First-principles data

cubic ZnAu₄Hf [F4̄3m] by PET-OMat-S (machine-learned potential) (remark: without LO-TO splitting) → highest zone-center phonon frequency 244 cm⁻¹
monoclinic Pd₂Y₃Ge₄ [C2/m] by DFT (r2SCAN) → formation energy -0.93 eV per atom
rhombohedral ErRbO₂ [R3̄m], at 600 K by DFT (r2SCAN) → median speed (heat carriers along the worst direction) 1.6 km/s, median lifetime (heat carriers along the worst direction) 5.4 ps
rhombohedral MoY₆O₁₂ [R3̄], hydrogen at an interstitial site (Hᵢ) by hybrid DFT (HSE06) (remark: further charges may be stable) → transition level above valence band (+1/0) 2.92 eV, transition level below conduction band (+1/0) 0.93 eV
orthorhombic MoK₂S₄ [Pnma] by hybrid DFT (HSE06) → theoretical least direct gap 2.09 eV, theoretical band gap with spin-orbit coupling 2.09 eV
tetragonal Al₂TeS₄ [I4/m] by DFT (r2SCAN) → mean on site force constant (Al) 200 N/m, mean on site force constant (Te) 84 N/m, mean on site force constant (S) 144 N/m
monoclinic C₈H₂Cu₂N₁₂O [C2/c] by r2SCAN+rVV10 → electron density of states mass 7.1 m_e, effective density of conduction states at 300 K 4.7e+20 per cm³, distance to the next conduction band of its spin 0.00 eV, distance to the conduction bottom of the other spin 3.22 eV, hole mass 3.8 m_e, hole density of states mass 5.3 m_e
tetragonal AgCuPd₆ [P4/mmm] by DFT (r2SCAN) → hydrostatic bulk modulus 167 GPa